DFT results

| Crystal | Symmetry | Method | Most intense Raman peak [cm⁻¹] | Isotropic average of the electronic dielectric tensor |
|---|---|---|---|---|
| NaDyS2 | R-3m | r²SCAN | 220 | 4.81 |